Calculated properties

PtCrSnO6 [P4_2nm], at 600 K / r2SCAN / lattice thermal conductivity κL: 11 W m-1 K-1 / isotopically pure lattice thermal conductivity: 11 W m-1 K-1 / κ_lat (grain size 100 nm): 7.0 W m-1 K-1 / lattice thermal diffusivity (D_lat): 3.0 mm²/s / isochoric volumetric heat capacity: 3.49 MJ/(m³ K) / heat-capacity-weighted anharmonic phonon linewidth as a percentage of frequency: 1.8
K3BaCu7S6 [C2/m], at 300 K / r2SCAN / lattice thermal conductivity κL: 1.1 W m-1 K-1 / isotopically pure lattice thermal conductivity: 1.1 W m-1 K-1 / κ_lat (grain size 100 nm): 0.82 W m-1 K-1 / lattice thermal diffusivity (D_lat): 0.58 mm²/s / isochoric volumetric heat capacity: 1.82 MJ/(m³ K) / heat-capacity-weighted anharmonic phonon linewidth as a percentage of frequency: 4.7
Sr3ScIrO6 [R-3c], at 600 K / r2SCAN / lattice thermal conductivity κL: 3.2 W m-1 K-1 / isotopically pure lattice thermal conductivity: 3.2 W m-1 K-1 / κ_lat (grain size 100 nm): 2.7 W m-1 K-1 / lattice thermal diffusivity (D_lat): 1.1 mm²/s / isochoric volumetric heat capacity: 2.87 MJ/(m³ K) / heat-capacity-weighted anharmonic phonon linewidth as a percentage of frequency: 3.4
CsNdCdTe3 [Cmcm], at 300 K / r2SCAN+rVV10 / lattice thermal conductivity along the a axis: 1.4 W m-1 K-1 / lattice thermal conductivity κl in the b direction: 0.40 W m-1 K-1 / lattice thermal conductivity along the c axis: 0.91 W m-1 K-1
CrVO3 [R3c], at 600 K / r2SCAN+U / lattice thermal conductivity along the a axis: 12 W m-1 K-1 / lattice thermal conductivity κl in the b direction: 12 W m-1 K-1 / lattice thermal conductivity along the c axis: 13 W m-1 K-1
Ba3Y2Cu2PtO10 [C2/m], at 600 K / r2SCAN / lattice thermal conductivity along the a axis: 1.9 W m-1 K-1 / lattice thermal conductivity κl in the b direction: 2.2 W m-1 K-1 / lattice thermal conductivity along the c axis: 2.1 W m-1 K-1
BeGeN2 [Pna2_1], at 300 K / r2SCAN / lattice thermal conductivity κL: 67 W m-1 K-1 / isotopically pure lattice thermal conductivity: 79 W m-1 K-1 / κ_lat (grain size 100 nm): 21 W m-1 K-1 / lattice thermal diffusivity (D_lat): 26 mm²/s / isochoric volumetric heat capacity: 2.63 MJ/(m³ K) / heat-capacity-weighted anharmonic phonon linewidth as a percentage of frequency: 0.24
MoAl3 [C2/m], at 300 K / r2SCAN (remark: metallic, and in good metals electrons carry most of the heat; the lattice part leaves out scattering by electrons, so may be too high) / lattice thermal conductivity along the a axis: 11 W m-1 K-1 / lattice thermal conductivity κl in the b direction: 14 W m-1 K-1 / lattice thermal conductivity along the c axis: 11 W m-1 K-1
Ca4P2Te [I-42d], at 300 K / r2SCAN+rVV10 / lattice thermal conductivity κL: 1.9 W m-1 K-1 / isotopically pure lattice thermal conductivity: 1.9 W m-1 K-1 / κ_lat (grain size 100 nm): 1.5 W m-1 K-1 / lattice thermal diffusivity (D_lat): 1.2 mm²/s / isochoric volumetric heat capacity: 1.53 MJ/(m³ K) / heat-capacity-weighted anharmonic phonon linewidth as a percentage of frequency: 2.0
AgTiF6 [P-1], at 300 K / r2SCAN / lattice thermal conductivity κL: 2.1 W m-1 K-1 / isotopically pure lattice thermal conductivity: 2.1 W m-1 K-1 / κ_lat (grain size 100 nm): 1.8 W m-1 K-1 / lattice thermal diffusivity (D_lat): 0.82 mm²/s / isochoric volumetric heat capacity: 2.52 MJ/(m³ K) / heat-capacity-weighted anharmonic phonon linewidth as a percentage of frequency: 6.7
SrBi2O6 [P6_3/mcm], at 300 K / r2SCAN / lattice thermal conductivity along the a axis: 7.0 W m-1 K-1 / lattice thermal conductivity κl in the b direction: 7.0 W m-1 K-1 / lattice thermal conductivity along the c axis: 3.3 W m-1 K-1
LiAl(PO4)(OH) [P-1], at 600 K / r2SCAN / lattice thermal conductivity along the a axis: 4.8 W m-1 K-1 / lattice thermal conductivity κl in the b direction: 5.5 W m-1 K-1 / lattice thermal conductivity along the c axis: 4.3 W m-1 K-1
brannerite-type MgV2O6, at 300 K / r2SCAN / lattice thermal conductivity along the a axis: 4.5 W m-1 K-1 / lattice thermal conductivity κl in the b direction: 7.0 W m-1 K-1 / lattice thermal conductivity along the c axis: 4.5 W m-1 K-1
MgAl2O4 [P3m1], at 600 K / r2SCAN / lattice thermal conductivity along the a axis: 12 W m-1 K-1 / lattice thermal conductivity κl in the b direction: 12 W m-1 K-1 / lattice thermal conductivity along the c axis: 11 W m-1 K-1
Bi2MnRuO8 [Cmmm], at 300 K / r2SCAN+U (remark: metallic, and in good metals electrons carry most of the heat; the lattice part leaves out scattering by electrons, so may be too high) / lattice thermal conductivity κL: 8.1 W m-1 K-1 / isotopically pure lattice thermal conductivity: 8.2 W m-1 K-1 / κ_lat (grain size 100 nm): 5.6 W m-1 K-1 / lattice thermal diffusivity (D_lat): 3.0 mm²/s / isochoric volumetric heat capacity: 2.70 MJ/(m³ K) / heat-capacity-weighted anharmonic phonon linewidth as a percentage of frequency: 2.5
perovskite GdGaO3, at 600 K / r2SCAN / lattice thermal conductivity κL: 3.6 W m-1 K-1 / isotopically pure lattice thermal conductivity: 3.6 W m-1 K-1 / κ_lat (grain size 100 nm): 2.9 W m-1 K-1 / lattice thermal diffusivity (D_lat): 1.0 mm²/s / isochoric volumetric heat capacity: 3.46 MJ/(m³ K) / heat-capacity-weighted anharmonic phonon linewidth as a percentage of frequency: 5.3
Ca2NbWN5 [Cmc21], at 600 K / r2SCAN / lattice thermal conductivity κL: 2.5 W m-1 K-1 / isotopically pure lattice thermal conductivity: 2.5 W m-1 K-1 / κ_lat (grain size 100 nm): 2.3 W m-1 K-1 / lattice thermal diffusivity (D_lat): 0.91 mm²/s / isochoric volumetric heat capacity: 2.79 MJ/(m³ K) / heat-capacity-weighted anharmonic phonon linewidth as a percentage of frequency: 4.9
Bi2ZnO6 [P-31m], at 300 K / r2SCAN / lattice thermal conductivity along the a axis: 3.5 W m-1 K-1 / lattice thermal conductivity κl in the b direction: 3.5 W m-1 K-1 / lattice thermal conductivity along the c axis: 3.8 W m-1 K-1
ZnBeSe2 [I-42d], at 600 K / r2SCAN / lattice thermal conductivity κL: 7.9 W m-1 K-1 / isotopically pure lattice thermal conductivity: 8.2 W m-1 K-1 / κ_lat (grain size 100 nm): 4.4 W m-1 K-1 / lattice thermal diffusivity (D_lat): 3.9 mm²/s / isochoric volumetric heat capacity: 2.02 MJ/(m³ K) / heat-capacity-weighted anharmonic phonon linewidth as a percentage of frequency: 1.5
PbMgF6 [R-3], at 300 K / r2SCAN / lattice thermal conductivity κL: 4.9 W m-1 K-1 / isotopically pure lattice thermal conductivity: 4.9 W m-1 K-1 / κ_lat (grain size 100 nm): 3.7 W m-1 K-1 / lattice thermal diffusivity (D_lat): 1.9 mm²/s / isochoric volumetric heat capacity: 2.54 MJ/(m³ K) / heat-capacity-weighted anharmonic phonon linewidth as a percentage of frequency: 3.2
Sr2CuO3 [Immm], at 300 K / r2SCAN / lattice thermal conductivity along the a axis: 7.5 W m-1 K-1 / lattice thermal conductivity κl in the b direction: 10 W m-1 K-1 / lattice thermal conductivity along the c axis: 8.8 W m-1 K-1
Ho2NiB4O10 [P2_1/c], at 600 K / r2SCAN+U / lattice thermal conductivity κL: 5.4 W m-1 K-1 / isotopically pure lattice thermal conductivity: 5.5 W m-1 K-1 / κ_lat (grain size 100 nm): 3.9 W m-1 K-1 / lattice thermal diffusivity (D_lat): 1.4 mm²/s / isochoric volumetric heat capacity: 3.92 MJ/(m³ K) / heat-capacity-weighted anharmonic phonon linewidth as a percentage of frequency: 2.1
Ba3PtS2 [Immm], at 300 K / r2SCAN+rVV10 / lattice thermal conductivity κL: 3.7 W m-1 K-1 / isotopically pure lattice thermal conductivity: 3.7 W m-1 K-1 / κ_lat (grain size 100 nm): 2.3 W m-1 K-1 / lattice thermal diffusivity (D_lat): 3.0 mm²/s / isochoric volumetric heat capacity: 1.24 MJ/(m³ K) / heat-capacity-weighted anharmonic phonon linewidth as a percentage of frequency: 1.5
RbMg4Sb3 [P4/mmm], at 300 K / r2SCAN+rVV10 / lattice thermal conductivity along the a axis: 2.5 W m-1 K-1 / lattice thermal conductivity κl in the b direction: 2.5 W m-1 K-1 / lattice thermal conductivity along the c axis: 0.61 W m-1 K-1
Ba2OTe [P4/nmm], at 300 K / r2SCAN+rVV10 / lattice thermal conductivity along the a axis: 3.6 W m-1 K-1 / lattice thermal conductivity κl in the b direction: 3.6 W m-1 K-1 / lattice thermal conductivity along the c axis: 1.6 W m-1 K-1
AlSe [P6_3/mmc], at 300 K / r2SCAN+rVV10 / lattice thermal conductivity along the a axis: 34 W m-1 K-1 / lattice thermal conductivity κl in the b direction: 34 W m-1 K-1 / lattice thermal conductivity along the c axis: 1.9 W m-1 K-1
MnAl2Te4 [I-4], at 300 K / r2SCAN+rVV10 / lattice thermal conductivity along the a axis: 4.3 W m-1 K-1 / lattice thermal conductivity κl in the b direction: 4.3 W m-1 K-1 / lattice thermal conductivity along the c axis: 5.4 W m-1 K-1
PdPt4S8 [R-3m], at 300 K / r2SCAN (remark: metallic, and in good metals electrons carry most of the heat; the lattice part leaves out scattering by electrons, so may be too high) / lattice thermal conductivity along the a axis: 3.3 W m-1 K-1 / lattice thermal conductivity κl in the b direction: 3.3 W m-1 K-1 / lattice thermal conductivity along the c axis: 0.70 W m-1 K-1
maleevite (BaSi2B2O8), at 300 K / r2SCAN / lattice thermal conductivity along the a axis: 3.7 W m-1 K-1 / lattice thermal conductivity κl in the b direction: 6.1 W m-1 K-1 / lattice thermal conductivity along the c axis: 4.0 W m-1 K-1
beta-NiB4O7, at 600 K / r2SCAN+U / lattice thermal conductivity κL: 15 W m-1 K-1 / isotopically pure lattice thermal conductivity: 15 W m-1 K-1 / κ_lat (grain size 100 nm): 10 W m-1 K-1 / lattice thermal diffusivity (D_lat): 3.4 mm²/s / isochoric volumetric heat capacity: 4.43 MJ/(m³ K) / heat-capacity-weighted anharmonic phonon linewidth as a percentage of frequency: 1.4
CsAs3O8 [C2/c], at 600 K / r2SCAN / lattice thermal conductivity κL: 1.6 W m-1 K-1 / isotopically pure lattice thermal conductivity: 1.6 W m-1 K-1 / κ_lat (grain size 100 nm): 1.4 W m-1 K-1 / lattice thermal diffusivity (D_lat): 0.61 mm²/s / isochoric volumetric heat capacity: 2.53 MJ/(m³ K) / heat-capacity-weighted anharmonic phonon linewidth as a percentage of frequency: 4.1
Y2(CN2)3 [C2/m], at 600 K / r2SCAN / lattice thermal conductivity κL: 4.4 W m-1 K-1 / isotopically pure lattice thermal conductivity: 4.4 W m-1 K-1 / κ_lat (grain size 100 nm): 3.6 W m-1 K-1 / lattice thermal diffusivity (D_lat): 1.7 mm²/s / isochoric volumetric heat capacity: 2.66 MJ/(m³ K) / heat-capacity-weighted anharmonic phonon linewidth as a percentage of frequency: 4.1